Within r2SCAN+D3(BJ), scandium orthoaluminate (space group #161) is found to have a cell volume V (hexagonal axes, Z = 6) of 289.6 Å³ and a volume per atom of 9.652 Å³.
hexachlorobenzene (perchlorobenzene) was studied in HSE06+D3, where its cell volume V (24 atoms) equals 482.3 Å³.
Tl₃Sc₂CrSe₆ (space group #12) was studied in r2SCAN+rVV10, where its cell volume V equals 595.2 Å³, its number of formula units Z equals 2 and its volume per atom equals 24.80 Å³.
LaMnAl₆ (space group #123) was studied in DFT-LDA, where its cell volume V (Z = 1) equals 147.1 Å³.
Sc6BC (space group P2/m) was studied in MACE-MPA-0 (machine-learned potential), where its cell volume V equals 162.2 Å³ and its number of atoms in the cell equals 8.
ordered Sn₀.₃₇₅Si₀.₆₂₅ (space group #8) was studied in GFN1-xTB (tight binding), where its cell volume V (16 atoms) equals 407.3 Å³.
Hf2Zr3Rh3 (space group Immm) was studied in GGA-PBEsol, where its cell volume V (16 atoms) equals 290.0 Å³.
Within r2SCAN+U, CuTa12Mo11O48 (space group Fmm2) is found to have a cell volume V of 3436 Å³, a number of atoms in the cell of 288 and a volume per atom of 11.93 Å³.
Within r2SCAN meta-GGA, θ-tantalum(III) nitride (space group #187) is found to have a cell volume V of 21.54 Å³ and a number of formula units Z of 1.
face-centered cubic cobalt metal was studied in GGA-PBE, where its cell volume V (4 atoms) equals 43.70 Å³ and its volume per atom equals 10.92 Å³.
Within r2SCAN-L, RbKH₂Cl₄ (space group #97) is found to have a cell volume V of 387.0 Å³ and a number of formula units Z of 2.
Within PBE+D3, wurtzite silver monoiodide is found to have a cell volume V (Z = 2) of 137.5 Å³.
Within r2SCAN meta-GGA, WNiRhIr (space group #119) is found to have a cell volume V (8 atoms) of 108.3 Å³.
Within GGA-PBEsol, ordered AuGaSe₀.₅S₁.₅ (space group #8) is found to have a cell volume V of 380.6 Å³ and a number of atoms in the cell of 16.
TiNb₂Mo₄Al (space group #12) was studied in HSE06 hybrid DFT, where its cell volume V equals 254.2 Å³ and its number of atoms in the cell equals 16.
CsCl-type iron monoaluminide was studied in GGA-PBE, where its cell volume V equals 23.96 Å³, its number of atoms in the cell equals 2 and its volume per atom equals 11.98 Å³.
Within r2SCAN meta-GGA, Co₃NiSi₄ (space group #146) is found to have a cell volume V (hexagonal axes, Z = 3) of 255.4 Å³.
Within PET-OMat-S (machine-learned potential), Ta₉S₈ (space group #1) is found to have a cell volume V of 307.8 Å³ and a number of atoms in the cell of 17.
Within GGA-PBEsol, CaMn₂NP (space group #63) is found to have a cell volume V (Z = 4) of 247.6 Å³.
Within r2SCAN+SOC, LaCo2B2 (space group I4/mmm) is found to have a cell volume V of 131.8 Å³ and a number of atoms in the cell of 10.
ordered Na₀.₅Li₀.₅IrO₂ (space group #10) was studied in SevenNet-0 (machine-learned potential), where its cell volume V equals 87.64 Å³, its number of atoms in the cell equals 8 and its volume per atom equals 10.96 Å³.
Within r2SCAN meta-GGA, YZrNi₂ (space group #59) is found to have a cell volume V of 146.2 Å³ and a number of formula units Z of 2.
Within GGA-PBEsol, MnAl₆Ga₂ (space group #189) is found to have a cell volume V of 139.1 Å³ and a number of atoms in the cell of 9.
Within GFN1-xTB (tight binding), Ge₅Si₂ (space group #160) is found to have a cell volume V (hexagonal axes) of 991.9 Å³, a number of formula units Z of 6 and a volume per atom of 23.62 Å³.
LiBH2S (space group Cmme) was studied in r2SCAN meta-GGA, where its cell volume V equals 370.4 Å³ and its number of formula units Z equals 4.
BiThTe (space group #129) was studied in r2SCAN+rVV10, where its cell volume V equals 186.5 Å³, its number of formula units Z equals 2 and its volume per atom equals 31.08 Å³.
Cd₆STe₅ (space group #21) was studied in r2SCAN+rVV10, where its cell volume V equals 787.4 Å³ and its number of atoms in the cell equals 24.
TlAl3Te5 (space group I212121) was studied in r2SCAN+rVV10, where its cell volume V equals 1179 Å³ and its number of formula units Z equals 4.
Sr2Fe2As2N (space group C2/m) was studied in GGA-PBEsol, where its cell volume V (Z = 2) equals 248.5 Å³.
Within GGA-PBEsol, gallium orthotantalate (space group #1) is found to have a cell volume V of 303.5 Å³, a number of atoms in the cell of 24 and a volume per atom of 12.65 Å³.
CaAgSF (space group #54) was studied in r2SCAN+rVV10, where its cell volume V (Z = 4) equals 271.7 Å³.
Within MS2, PbMgSe₂ (space group #186) is found to have a cell volume V (Z = 2) of 254.6 Å³.